Calculated properties

We ran DFT-r2SCAN on a (1 0 1)-oriented surface of BaNiSn3 (space group I4mm, No. 107) (Sn termination above Ni and, on the other side, Ba termination above Sn and Sn) and found that its mean surface energy γ is 0.80 J/m² and its tensile surface stress averaged over both faces and all in-plane directions is 1.2 N/m.
When a (1 0 1)-oriented surface of Ag2InGaSe4 (space group I-4, No. 82) (Se termination above In and, on the other side, Ag termination above Se and Ag) is calculated with r2SCAN+rVV10, the mean surface energy γ is 0.48 J/m² and the tensile surface stress averaged over both faces and all in-plane directions is 0.1 N/m.
When a (1 0 1)-oriented surface of YCu2O4 (space group I41/a, No. 88) (O termination above YO and, on the other side, O termination above O and 3 Cu) is calculated with DFT-r2SCAN, the mean surface energy γ is 1.57 J/m² and the tensile surface stress averaged over both faces and all in-plane directions is 0.9 N/m.
When a (10-10)-oriented surface of Sr6Pd2Au (space group P-31m, No. 162) (Sr2Pd termination above Sr2Pd and, on the other side, Sr2Au termination above Sr2Pd) is calculated with DFT-r2SCAN, the mean surface energy γ is 0.58 J/m² and the tensile surface stress averaged over both faces and all in-plane directions is 0.1 N/m.
We ran DFT-r2SCAN on the (101) surface of MgGeAs2 (space group I-42d) (ending in As over Mg and, on the other side, ending in Mg over As) and found that its mean surface energy γ is 0.91 J/m² and its tensile surface stress averaged over both faces and all in-plane directions is 2.0 N/m.
When a (1 0 1)-oriented surface of Ba3InGaSn2 (space group Imm2, No. 44) (Ga termination above In and, on the other side, Ba termination above Sn, Ba, Sn, Ba and In) is calculated with DFT-r2SCAN, the mean surface energy γ is 0.69 J/m² and the tensile surface stress averaged over both faces and all in-plane directions is 0.7 N/m.
When a (1 1 0)-oriented surface of CdSnSbP (space group Cc, No. 9) (Cd termination above P and, on the other side, Sb termination above Cd, Sb and Sn) is calculated with r2SCAN+rVV10, the mean surface energy γ is 0.66 J/m² and the tensile surface stress averaged over both faces and all in-plane directions is 1.2 N/m.
When a (10-11)-oriented surface of ScCo6Ge6 (space group P-62m, No. 189) (a half layer of Sc termination above Ge) is calculated with DFT-r2SCAN, the mean surface energy γ is 1.58 J/m² and the tensile surface stress averaged over both faces and all in-plane directions is 1.4 N/m.
We ran DFT-r2SCAN on a (0 1 0)-oriented surface of CeNi4Si (space group Cmmm, No. 65) (CeSi termination above Ni and, on the other side, Ni termination above 2 Ni) and found that its mean surface energy γ is 1.82 J/m² and its tensile surface stress averaged over both faces and all in-plane directions is 1.1 N/m.
When a (0 0 1)-oriented surface of Ni5Ge (space group C2/m, No. 12) (Ni termination above Ni, Ni, Ni and Ni and, on the other side, Ge termination above Ni) is calculated with DFT-r2SCAN, the mean surface energy γ is 2.05 J/m² and the tensile surface stress averaged over both faces and all in-plane directions is 2.4 N/m.
We ran DFT-r2SCAN on a (0 1 0)-oriented surface of CaAgO2 (space group Cmme, No. 67) (AgO termination above CaO and, on the other side, CaO termination above AgO) and found that its mean surface energy γ is 0.95 J/m² and its tensile surface stress averaged over both faces and all in-plane directions is 2.8 N/m.
We ran r2SCAN+rVV10 on a (1 1 0)-oriented surface of Pb9O4Br10 (space group P4/n, No. 85) (a half layer of Br termination above PbBr and, on the other side, a half layer of Br termination above Br and Pb) and found that its mean surface energy γ is 0.32 J/m² and its tensile surface stress averaged over both faces and all in-plane directions is 0.2 N/m.
We ran DFT-r2SCAN on a (1 0 1)-oriented surface of V7Ga (space group I4/mmm, No. 139) (V termination above V, V, V, V, V and V and, on the other side, Ga termination above V) and found that its mean surface energy γ is 2.53 J/m² and its tensile surface stress averaged over both faces and all in-plane directions is 1.3 N/m.
When a (0001)-oriented surface of Ga2Hf5N3 (space group R-3m, No. 166) (Hf termination above N and, on the other side, Ga termination above Hf and N) is calculated with DFT-r2SCAN, the mean surface energy γ is 2.44 J/m² and the tensile surface stress averaged over both faces and all in-plane directions is 2.4 N/m.
We ran DFT-r2SCAN on the (10-11) surface of AgBiO3 (space group R-3) (ending in Ag over O and, on the other side, ending in O over Bi) and found that its mean surface energy γ is 0.73 J/m² and its tensile surface stress averaged over both faces and all in-plane directions is 0.4 N/m.
We ran DFT-r2SCAN on a (0 0 1)-oriented surface of Y5Rh4Ir (space group P4/mmm, No. 123) (a half layer of Rh termination above Y, Rh, Y, Rh, Y and Rh and, on the other side, a half layer of Rh termination above Y and Ir) and found that its mean surface energy γ is 1.64 J/m² and its tensile surface stress averaged over both faces and all in-plane directions is -0.7 N/m.
When a (10-11)-oriented surface of niobium tin carbide MAX phase (space group P63/mmc, No. 194) (Sn termination above Nb and C and, on the other side, Nb termination above C) is calculated with DFT-r2SCAN, the mean surface energy γ is 1.78 J/m² and the tensile surface stress averaged over both faces and all in-plane directions is 2.5 N/m.
When a (1 1 0)-oriented surface of BaAs3 (space group C2/m, No. 12) (As termination above As and, on the other side, Ba termination above As) is calculated with r2SCAN+rVV10, the mean surface energy γ is 0.71 J/m² and the tensile surface stress averaged over both faces and all in-plane directions is 0.4 N/m.